A S vacancy defect in Dy2OS2 (No. 14) (reduced coordinates (0.42, 0.22, 0.47), position 4e) was studied in r²SCAN with HSE06 band edges (remark: further charges may be stable), where its free-to-bound emission linewidth at 300 K (hole capture in charge state +1) equals 0.44 eV. BaSrInSn (No. 38) was studied in DFT-r2SCAN, where its mean Bader charge on barium atoms equals 1.18 e, its mean Bader charge on strontium atoms equals 1.35 e, its mean Bader charge on indium atoms equals -1.04 e and its mean Bader charge on tin atoms equals -1.49 e. Within r²SCAN + spin-orbit coupling, holes in NaCdSb (No. 62) (remark: The undoped crystal's own electrons and holes change the coefficient by 10 μV/K or more up to 10¹⁸ per cm³ at 300 K, up to 10¹⁹ at 600 K and up to 10²⁰ at 900 K, and the second set's often at heavier doping and lower temperature too. Those values, of which some even have their sign reversed, hang on the gap, and on giving electrons and holes the same relaxation time. r2SCAN usually makes a gap too narrow. HSE06 gives these bands a gap of 0.43 eV) is found to have a maximum PF/τ at 300 K of 4.5 ×10¹⁰ W/(m K² s), a maximum PF/τ at 600 K of 13 ×10¹⁰ W/(m K² s) and a maximum PF/τ at 900 K of 23 ×10¹⁰ W/(m K² s). SrV4O8 (No. 12) was studied in r²SCAN+U, where its C11 equals 211 GPa, its C12 equals 72.7 GPa, its C13 equals 32.2 GPa, its C22 equals 184 GPa, its C23 equals 31.1 GPa and its C33 equals 119 GPa. Within r²SCAN with HSE06 band edges, a Ca vacancy defect in scheelite-type CaZnF4 (optimal growth conditions for forming the defect) is found to have an E_form at the VBM (q = 0) of 4.39 eV, an E_form at the VBM (q = -1) of 5.69 eV and an E_form at the VBM (q = -2) of 6.67 eV. PbSe (No. 139) was studied in r²SCAN+rVV10, where its first-neighbor distance r(Pb–Se) equals 2.79 Å. Ag3In8Ga (No. 5) was studied in DFT-r2SCAN, where its G equals 20 GPa and its Young's modulus (Y) equals 53 GPa. Hf2Ni2GaBi (No. 122) was studied in HSE06 + spin-orbit coupling, where its intrinsic electron or hole concentration at 300 K equals 6.8e+15 cm⁻³, its intrinsic electron or hole concentration at 600 K equals 1.4e+18 cm⁻³ and its intrinsic electron or hole concentration at 900 K equals 1.2e+19 cm⁻³. Within DFT-r2SCAN, Fe2Al9 (P21/c) (remark: the magnetic order is undecided) is found to have a largest atomic magnetic moment of 0.44 μB, a magnetic polarization J of 0.06 T, a magnitude of the spin polarisation P at the Fermi energy of 17 % and a magnetic energy difference ΔE = E_other − EFM (lowest-energy other order) of 4 meV per magnetic atom. ScTi2N3 (No. 71) was studied in DFT-r2SCAN (remark: metallic, and in good metals electrons carry most of the heat), where its κel at 300 K from the Wiedemann–Franz relation equals 39 W/mK, its B/G equals 1.40, its longitudinal speed of sound equals 10.2 km/s, its sound velocity vT (shear mode) equals 6.14 km/s, its mean sound velocity vm equals 6.79 km/s, its Debye temperature equals 937 K and its κph,min equals 2.7 W/mK. Y2Ir3PtAl4 (No. 115) was studied in DFT-r2SCAN, where its B0 equals 151 GPa. HfPdAl2 (No. 63) was studied in DFT-r2SCAN, where its reflectivity at 450 nm equals 50 %, its reflectivity at 550 nm equals 56 %, its reflectivity at 633 nm equals 55 % and its reflectivity at 650 nm equals 56 %.